Computed values

r2SCAN+rVV10 gives Cs$_2$Pd$_3$Si$_3$ in C2, no. 5 a cell volume V of 410.9 Å³ and a number of formula units Z of 2. GGA-PBEsol gives ZrTa$_2$Fe$_3$ in P4/mmm, no. 123 a cell volume V of 86.20 Å³ and a number of atoms in the cell of 6. PET-OMat-S (machine-learned potential) gives AgInSnSe$_4$ in I$\bar{4}$, no. 82 a cell volume V (Z = 2) of 415.8 Å³ and a volume per atom of 29.70 Å³. r²SCAN predicts that Y$_2$SO$_6$ in I$\bar{4}$2m, no. 121 has a cell volume V of 227.6 Å³ and a number of formula units Z of 2. r²SCAN predicts that HgSnBi$_2$ in Pm$\bar{3}$m, no. 221 has a cell volume V of 477.0 Å³, a number of atoms in the cell of 16 and a volume per atom of 29.81 Å³. r²SCAN predicts that Ca$_5$Mg$_4$Al in P4/mmm, no. 123 has a cell volume V of 300.4 Å³ and a number of formula units Z of 1. GGA-PBEsol predicts that BaSrPb in P4/nmm, no. 129 has a cell volume V of 250.5 Å³, a number of formula units Z of 2 and a volume per atom of 41.76 Å³. GGA-PBEsol predicts that LiBO2 in P21/c has a cell volume V (16 atoms) of 149.9 Å³ and a volume per atom of 9.370 Å³. r²SCAN gives δ′-niobium nitride in P6$_3$/mmc, no. 194 a cell volume V of 43.36 Å³, a number of atoms in the cell of 4 and a volume per atom of 10.84 Å³. LDA gives Na2ThBr6 in P-31m a cell volume V of 274.6 Å³ and a number of formula units Z of 1. r²SCAN gives LaMgCu2 in P63/mmc a cell volume V (8 atoms) of 166.9 Å³. r²SCAN gives hafnium pyroarsenate in Pa$\bar{3}$, no. 205 a cell volume V of 674.4 Å³ and a number of atoms in the cell of 40.